Calculated properties

compound, symmetry, functional, result
Nb4NiGe, P4/mcc, r²SCAN, main component Vzz of the EFG tensor at Nb 3.61 ×10²¹ V/m²; η of the EFG at Nb 0.06; absolute value of the nuclear quadrupole coupling constant of niobium 27.9 MHz; max. NQR freq. (Nb) 4.65 MHz; main component Vzz of the EFG tensor at Ni 5.43 ×10²¹ V/m²; η of the EFG at Ni 0.00
Ti-V-Fe-Ru compound TiVFeRu, P4mm, r²SCAN, main component Vzz of the EFG tensor at Ti 0.40 ×10²¹ V/m²; η of the EFG at Ti 0.00; absolute value of the nuclear quadrupole coupling constant of titanium 2.38 MHz; max. NQR freq. (Ti) 0.510 MHz; main component Vzz of the EFG tensor at V -0.03 ×10²¹ V/m²; main component Vzz of the EFG tensor at Fe 0.51 ×10²¹ V/m²
SiAsS, P-1, r2SCAN+rVV10, main component Vzz of the EFG tensor at S -13.0 ×10²¹ V/m²; η of the EFG at S 0.53; absolute value of the nuclear quadrupole coupling constant of sulfur 21.8 MHz; max. NQR freq. (S) 11.4 MHz
BaIr4Bi12, Im-3, r2SCAN+rVV10, main component Vzz of the EFG tensor at Ba 0.00 ×10²¹ V/m²; main component Vzz of the EFG tensor at Bi -28.6 ×10²¹ V/m²; η of the EFG at Bi 0.31; absolute value of the nuclear quadrupole coupling constant of bismuth 292 MHz; max. NQR freq. (Bi) 48.3 MHz
SrCa2GaN, P4/mmm, r2SCAN+rVV10, main component Vzz of the EFG tensor at Sr -15.8 ×10²¹ V/m²; η of the EFG at Sr 0.25; absolute value of the nuclear quadrupole coupling constant of strontium 117 MHz; max. NQR freq. (Sr) 19.4 MHz; main component Vzz of the EFG tensor at Ca -10.4 ×10²¹ V/m²; η of the EFG at Ca 0.09
Y-Pd-Al compound Y2Pd2Al3, C2/m, r²SCAN, main component Vzz of the EFG tensor at Y -4.66 ×10²¹ V/m²; η of the EFG at Y 0.90; main component Vzz of the EFG tensor at Pd -4.86 ×10²¹ V/m²; η of the EFG at Pd 0.88; absolute value of the nuclear quadrupole coupling constant of palladium 77.5 MHz; max. NQR freq. (Pd) 20.9 MHz
K2Na2W3MoO12, Amm2, r2SCAN+U, main component Vzz of the EFG tensor at K -0.11 ×10²¹ V/m²; η of the EFG at K 0.68; absolute value of the nuclear quadrupole coupling constant of potassium 0.166 MHz; max. NQR freq. (K) 0.089 MHz; main component Vzz of the EFG tensor at Na -0.10 ×10²¹ V/m²; η of the EFG at Na 0.38
Ca2GeAs2, Cmc21, r²SCAN, main component Vzz of the EFG tensor at Ge -10.1 ×10²¹ V/m²; η of the EFG at Ge 0.02; absolute value of the nuclear quadrupole coupling constant of germanium 47.8 MHz; max. NQR freq. (Ge) 7.97 MHz
CsH5P2O6, C2/c, r²SCAN, main component Vzz of the EFG tensor at Cs -5.12 ×10²¹ V/m²; η of the EFG at Cs 0.50; absolute value of the nuclear quadrupole coupling constant of cesium 0.425 MHz; max. NQR freq. (Cs) 0.089 MHz; main component Vzz of the EFG tensor at P 3.24 ×10²¹ V/m²; η of the EFG at P 0.72
SrLa2GeN, P4/mmm, r2SCAN+rVV10, main component Vzz of the EFG tensor at Sr -14.7 ×10²¹ V/m²; η of the EFG at Sr 0.00; absolute value of the nuclear quadrupole coupling constant of strontium 109 MHz; max. NQR freq. (Sr) 18.1 MHz; main component Vzz of the EFG tensor at La -33.4 ×10²¹ V/m²; η of the EFG at La 0.01
C22H30N12O8Zn, P-1, r2SCAN+rVV10, main component Vzz of the EFG tensor at Zn -5.76 ×10²¹ V/m²; η of the EFG at Zn 0.74; absolute value of the nuclear quadrupole coupling constant of zinc 17.0 MHz; max. NQR freq. (Zn) 4.69 MHz
Sr2Pd3ZnSb4, P-4m2, r²SCAN, main component Vzz of the EFG tensor at Sr 2.10 ×10²¹ V/m²; η of the EFG at Sr 0.60; absolute value of the nuclear quadrupole coupling constant of strontium 15.5 MHz; max. NQR freq. (Sr) 2.50 MHz; main component Vzz of the EFG tensor at Zn -1.19 ×10²¹ V/m²; η of the EFG at Zn 0.00
Mg-Ag-Zn compound Mg2AgZn6, C2/m, r²SCAN, main component Vzz of the EFG tensor at Mg -0.81 ×10²¹ V/m²; η of the EFG at Mg 0.82; absolute value of the nuclear quadrupole coupling constant of magnesium 3.88 MHz; max. NQR freq. (Mg) 1.06 MHz; main component Vzz of the EFG tensor at Ag 9.36 ×10²¹ V/m²; η of the EFG at Ag 0.40
Ti2CoPt2CuAl2, P-4m2, r²SCAN, main component Vzz of the EFG tensor at Cu -0.53 ×10²¹ V/m²; η of the EFG at Cu 0.23; absolute value of the nuclear quadrupole coupling constant of copper 2.80 MHz; max. NQR freq. (Cu) 1.41 MHz
Rh-Pt-Cu compound RhPt9Cu2, P4/mmm, r²SCAN, main component Vzz of the EFG tensor at Cu 0.35 ×10²¹ V/m²; η of the EFG at Cu 0.00; absolute value of the nuclear quadrupole coupling constant of copper 1.85 MHz; max. NQR freq. (Cu) 0.926 MHz
Bi2MnGeS6, R3, r²SCAN, main component Vzz of the EFG tensor at Mn 1.24 ×10²¹ V/m²; η of the EFG at Mn 0.25; absolute value of the nuclear quadrupole coupling constant of manganese 9.87 MHz; max. NQR freq. (Mn) 2.92 MHz; main component Vzz of the EFG tensor at Ge 0.64 ×10²¹ V/m²; η of the EFG at Ge 0.48